Computed values

- trigonal K3CaNp2O9 (space group P3m1), 237Np Mössbauer spectroscopy: r2SCAN meta-GGA site-averaged isomer shift δIS (rel. to NpAl2) -70 mm/s
- BiSbSe3 (space group Pnma): r2SCAN+rVV10 phonon cutoff frequency 207 cm⁻¹, highest LO phonon frequency at Γ 207 cm⁻¹, DOS-weighted average phonon frequency ωav 108 cm⁻¹, Debye temperature ΘD based on the mean phonon frequency ⟨ω⟩ 207 K, width of the largest phonon bandgap 0 cm⁻¹, zero-point energy 20.1 meV per atom
- hexagonal Ti4SiN3 (space group P6_3/mmc), (10-12) slab: r2SCAN meta-GGA E_vac − EF 3.4 eV
- orthorhombic AgCrZrSe4 (space group Imma): HSE06 hybrid DFT calculated min. direct gap 0.97 eV
- rhombohedral Ca2MgN6C6O6 (space group R-3): GGA-PBEsol (remark: without LO-TO splitting) top zone-centre optical mode 1555 cm⁻¹
- beta-Bi2O3, hole-type charge carriers: r2SCAN + spin-orbit coupling (remark: The holes are so heavy that they may hop rather than move in bands, which the calculation assumes) thermopower S with 1e+18 carriers/cm³ at 600 K 823 μV K⁻¹, thermopower S with 1e+19 carriers/cm³ at 600 K 625 μV K⁻¹, thermopower S with 1e+20 carriers/cm³ at 600 K 427 μV K⁻¹, thermopower S with 1e+21 carriers/cm³ at 600 K 231 μV K⁻¹
- tetragonal PdGa5 (space group I4/mcm): r2SCAN meta-GGA superconducting pairing gap 0.12 meV, London length λL 47 nm, coherence length 1100 nm, γ (with electron-phonon mass enhancement) 4.2 mJ/(K² mol of formula units), spin-summed density of states at the Fermi energy 0.20 per eV per atom, ħΩ_p 5.1 eV
- Cr3Si-type V3Ni, Al as a dilute alloying solute: r2SCAN meta-GGA (remark: it replaces Ni; with a chemical potential of -0.68 eV for the replaced atom) ΔH_sol (elemental solute reference) -0.70 eV
- tetragonal Ba3Hf2O7 (space group I4/mmm), at 300 K: r2SCAN meta-GGA a-axis κph within one 100 nm crystallite 3.9 W/(m·K), phonon thermal conductivity in the b direction inside one 100 nm grain 3.9 W/(m·K), c-axis lattice thermal conductivity of a single 100 nm grain 1.8 W/(m·K)
- BaSr2SnS4 (space group Imma): r2SCAN+rVV10 shifted to the HSE06 gap static refractive index n(0) 2.42, optical dielectric constant 5.86, n(589 nm) 2.61, double refraction at long wavelengths 0.015, Δn at 589 nm 0.019, E_onset (direct absorption, α = 1/μm) 2.79 eV
- tetragonal Pt6GaSi (space group I-42m): r2SCAN meta-GGA Pt 5d electron count per atom (filled states) 9.0, normalized first moment of the occupied Pt 5d projected density of states about EF -3.58 eV, Ga 4s electron count per atom (filled states) 1.2, normalized first moment of the occupied Ga 4s projected density of states about EF -7.58 eV, Ga 4p electron count per atom (filled states) 2.2, normalized first moment of the occupied Ga 4p projected density of states about EF -5.01 eV
- orthorhombic LaMn6GaGe5 (space group Amm2): r2SCAN meta-GGA EFG tensor eigenvalue Vzz for La 1.71 ×10²¹ V/m², quadrupole asymmetry parameter for lanthanum 0.89, modulus of the lanthanum nuclear quadrupole coupling e²Qq/h 8.50 MHz, frequency of the uppermost La NQR line 1.67 MHz, EFG tensor eigenvalue Vzz for Ga -13.2 ×10²¹ V/m², quadrupole asymmetry parameter for gallium 0.23
- orthorhombic BaCuSnSb (space group Cmcm): r2SCAN+rVV10 width of the hyperbolic region 0.00 eV, average interband contribution to Im(ε) in the 800–2500 nm range 28
- ZrSiO4 (space group I41/amd), N on O's site next to N on O's site: r2SCAN meta-GGA transition level ε(+1/0) measured from the VBM 1.73 eV, transition level ε(0/-2) measured from the VBM 2.46 eV
- triclinic RaCoF6 (space group P-1): HSE06 hybrid DFT max abs(m) in Co atomic spheres 0.93 μ_B
- trigonal HfRu5Cu2 (space group P3), no spin: r2SCAN meta-GGA average volume per atom 14 A^3/atom
- P-4m2 InGaP2(112) [zincblende (110)]/I-42d CuInSe2(110) junction, coincidence cell 2: r2SCAN+rVV10 interfacial work of separation 1.41 J/m^2, closest atomic contact across the interface 2.22 Å, potential step due to the interface dipole -0.07 eV
- U3ReO12 (space group Im-3m), +0.75% biaxial strain in the (110) plane: LDA+U (remark: doubtful) DOS within ~0.4 eV of EF 0.179 states/eV per atom, spin polarization near the Fermi level 74.33 %
- monoclinic Zr2Fe2Ni5 (space group C2/m): r2SCAN meta-GGA mean atoms-in-molecules (AIM) basin volume for Zr 13.2 Å3, mean atoms-in-molecules (AIM) basin volume for Fe 12.1 Å3, mean atoms-in-molecules (AIM) basin volume for Ni 13.5 Å3
- amorphous Ge15Se85 (at.%): r2SCAN with HSE06's shift (remark: a learned potential made the glass) n at 1550 nm 2.572
- CuPt-type In0.5Ga0.5As, conduction electrons: HSE06 + spin-orbit coupling maximum S²σ/τ at room temperature 0.76 ×10¹⁰ W/(m K² s), maximum S²σ/τ at 600 K 2.2 ×10¹⁰ W/(m K² s), maximum S²σ/τ at 900 K 5.4 ×10¹⁰ W/(m K² s)
- Imma BaAg2(011) on P42/mnm MnF2(101): r2SCAN+rVV10 with HSE06 band edges (remark: this method failed a lab check: a barrier's change between two metals on one substrate) Schottky barrier to the conduction band 1.06 eV, Schottky barrier to the valence band 3.76 eV
- trigonal RbAg3Cd(CN)6 (space group P312): r2SCAN shifted to the HSE06 gap E_onset (direct absorption, α = 1/μm) 3.77 eV, calculated absorption edge offset above Eg 0.00 eV, E_onset (direct absorption, α = 10/μm) 3.99 eV, coefficient of direct absorption for 589 nm light 0.00 per μm, photovoltaic efficiency limit of a 0.5 μm film from direct optical transitions 0.3 %
- orthorhombic Sn(CN2)2 (space group Pbcn), (011) slab: r2SCAN+rVV10 surface energy γ 0.7 J/m^2
- Ag3BiS3 (space group R3c), electrons: HSE06 + spin-orbit coupling maximum S²σ/τ at room temperature 8.6 ×10¹⁰ W/(m K² s), maximum S²σ/τ at 600 K 18 ×10¹⁰ W/(m K² s), maximum S²σ/τ at 900 K 25 ×10¹⁰ W/(m K² s)
- rhombohedral Na3YbCl6 (space group R3): HSE06 hybrid DFT calculated min. direct gap 3.70 eV
- TiNbCo2 (space group P4/mmm): r2SCAN meta-GGA logarithmic volume derivative of the magnetic moment 1.11, bulk modulus of elasticity 178 GPa
- monoclinic IrSb2 (space group P2_1/c): r2SCAN meta-GGA shear modulus 82.5 GPa, E-modulus 204 GPa, Poisson coefficient 0.24, theoretical density 10.8 g/cm³, bulk modulus of elasticity 127 GPa, universal anisotropy index A^U 0.53; vs experimental value: density = 11.17 g/cm³ (arsenopyrite, 298 K)
- trigonal KNa2RhH6 (space group P-3m1): r2SCAN meta-GGA electron eff. mass (ab plane) 0.71 m_0, electron m* (∥ c) 0.58 m_0
- orthorhombic NbWMo4 (space group Cmmm): GGA-PBEsol lowest q = 0 optical phonon frequency ν_opt (minus sign if imaginary) 156.5 cm⁻¹, electron-phonon coupling parameter 0.293, electron mean free path (EMFP) at room temperature 15.83 nm
- Zn2Sn2AsP3 (space group C2): r2SCAN meta-GGA shear modulus 42 GPa, E-modulus 104 GPa
- Mo6ReIr (space group Pm-3): r2SCAN meta-GGA theoretical density 12.84 g/cm³, formation energy with respect to competing phases 41 meV per atom, atomisation energy per atom 6.11 eV/atom, N(EF) 0.79 per eV per atom